Simulation summary

Crystal  Symmetry  Functional  Result
HfZr2TiN  P4/mmm, tetragonal  r2SCAN  interband ε2 (3 eV) 15; interband ε2 (5 eV) 7.9
Co2ZnGa  I4/mmm, tetragonal  r2SCAN  interband ε2 (0.5 eV) 25; interband ε2 (0.75 eV) 32; interband ε2 (1 eV) 30; interband ε2 (1.25 eV) 27; interband ε2 (1.5 eV) 26; interband ε2 (2 eV) 19
YIr2Al4  Pnma  r2SCAN  interband ε2 (0.5 eV) 82; interband ε2 (0.75 eV) 59; interband ε2 (1 eV) 41; interband ε2 (1.25 eV) 32; interband ε2 (1.5 eV) 26; interband ε2 (2 eV) 17
ScGa2Al6  C2/m, monoclinic  r2SCAN  interband ε2 (0.5 eV) 157; interband ε2 (0.75 eV) 105; interband ε2 (1 eV) 82; interband ε2 (1.25 eV) 64; interband ε2 (1.5 eV) 52; interband ε2 (2 eV) 38
La3YAu4  P4/mmm, tetragonal  r2SCAN  interband ε2 (0.5 eV) 48; interband ε2 (0.75 eV) 36; interband ε2 (1 eV) 27; interband ε2 (1.25 eV) 20; interband ε2 (1.5 eV) 13; interband ε2 (2 eV) 15
ScZrCr4  I-4m2  r2SCAN  interband ε2 (0.5 eV) 52; interband ε2 (0.75 eV) 45; interband ε2 (1 eV) 34; interband ε2 (1.25 eV) 24; interband ε2 (1.5 eV) 22; interband ε2 (2 eV) 22
Ca2Pt2Al3  C2/m, monoclinic  r2SCAN  interband ε2 (0.5 eV) 45; interband ε2 (0.75 eV) 32; interband ε2 (1 eV) 28; interband ε2 (1.25 eV) 24; interband ε2 (1.5 eV) 17; interband ε2 (2 eV) 12
Mg3Cr3O8  R-3m, rhombohedral  r2SCAN+U  interband ε2 (3 eV) 0.15; interband ε2 (5 eV) 1.5
Sc6Rh7Al16  Fm-3m, cubic  r2SCAN  interband ε2 (0.5 eV) 68; interband ε2 (0.75 eV) 66; interband ε2 (1 eV) 38; interband ε2 (1.25 eV) 25; interband ε2 (1.5 eV) 19; interband ε2 (2 eV) 13
TiTaC2  R-3m, rhombohedral  r2SCAN  interband ε2 (0.5 eV) 14; interband ε2 (0.75 eV) 8.0; interband ε2 (1 eV) 6.4; interband ε2 (1.25 eV) 6.7; interband ε2 (1.5 eV) 7.2; interband ε2 (2 eV) 6.6
RhCuZn2  P4/mmm, tetragonal  r2SCAN  interband ε2 (0.5 eV) 31; interband ε2 (0.75 eV) 43; interband ε2 (1 eV) 34; interband ε2 (1.25 eV) 23; interband ε2 (1.5 eV) 17; interband ε2 (2 eV) 16
Y6MgS8  Fm-3m  r2SCAN  interband ε2 (0.5 eV) 1.4; interband ε2 (0.75 eV) 0.66; interband ε2 (1 eV) 0.37; interband ε2 (1.25 eV) 0.48; interband ε2 (1.5 eV) 2.2; interband ε2 (2 eV) 1.7